Calculated properties

Task: estimate the r²SCAN+rVV10 result for AuBiCa2 (Fm-3m, No. 225).
Answer: energy offset between the first and second valence bands 1.35 eV

Q: What does DFT-r2SCAN give for GaLi3O5Si (Pna21, No. 33)?
A: The energy offset between the first and second valence bands is 0.00 eV.

Q: What does DFT-r2SCAN give for GePtS (Pca21, No. 29)?
A: The energy offset between the first and second valence bands is 0.00 eV.

Task: estimate the r²SCAN+rVV10 result for Br8CaNa3Rb3 (R-3m, No. 166).
Answer: energy offset between the first and second valence bands 0.00 eV

Q: What does DFT-r2SCAN give for F7SrTa (P21/m, No. 11)?
A: The energy offset between the first and second valence bands is 0.02 eV.

Q: What does DFT-r2SCAN give for AgF4Y (Cmmm, No. 65)?
A: The energy offset between the first and second valence bands is 0.29 eV.

Q: What does DFT-r2SCAN give for Tl3Sc(AsO4)2 (P-3m1)?
A: The energy offset between the first and second valence bands is 0.00 eV.

Task: estimate the DFT-r2SCAN result for BeSe2Zn (R3m, No. 160).
Answer: energy offset between the first and second valence bands 0.00 eV

Task: estimate the DFT-r2SCAN result for Lu2O4 (C2/m, No. 12).
Answer: energy offset between the first and second valence bands 0.02 eV

Q: What does r²SCAN+rVV10 give for Ra2AsCl (R-3m)?
A: The energy offset between the first and second valence bands is 0.00 eV.

Task: estimate the r²SCAN+rVV10 result for GaKPo2 (I4/mcm, No. 140).
Answer: energy offset between the first and second valence bands 0.08 eV

Q: What does r²SCAN+rVV10 give for CsNaO (P4/nmm, No. 129)?
A: The energy offset between the first and second valence bands is 0.00 eV.

Q: What does r²SCAN+rVV10 give for C16H13F6N5O (P1, No. 1)?
A: The energy offset between the first and second valence bands is 0.09 eV.

Q: What does DFT-r2SCAN give for HO5RbSi2 (Pna21, No. 33)?
A: The energy offset between the first and second valence bands is 0.00 eV.

Q: What does DFT-r2SCAN give for RbLi2AsS4 (I-42m)?
A: The energy offset between the first and second valence bands is 0.00 eV.

Q: What does r²SCAN+rVV10 give for Br5Cs4Rb (I4/mmm, No. 139)?
A: The energy offset between the first and second valence bands is 0.00 eV.

Q: What does r²SCAN+rVV10 give for C4H7NO6 (P21/c, No. 14)?
A: The energy offset between the first and second valence bands is 0.00 eV.

Task: estimate the r²SCAN+rVV10 result for MoS2Se6W3 (P3m1, No. 156).
Answer: energy offset between the first and second valence bands 0.06 eV

Task: estimate the r²SCAN+rVV10 result for C32H34N4O10 (P-1, No. 2).
Answer: energy offset between the first and second valence bands 0.00 eV

Task: estimate the r²SCAN+rVV10 result for H4NNaS (R-3m, No. 166).
Answer: energy offset between the first and second valence bands 0.00 eV

Q: What does DFT-r2SCAN give for AuS3SnY (Cmcm, No. 63)?
A: The energy offset between the first and second valence bands is 0.46 eV.

Q: What does DFT-r2SCAN give for Ac3BiO14Sn4 (R-3m, No. 166)?
A: The energy offset between the first and second valence bands is 0.13 eV.

Task: estimate the r²SCAN+rVV10 result for FrLi2P (Pmmn, No. 59).
Answer: energy offset between the first and second valence bands 0.08 eV

Q: What does r²SCAN+rVV10 give for C10H10BrNO3S (P-1, No. 2)?
A: The energy offset between the first and second valence bands is 0.07 eV.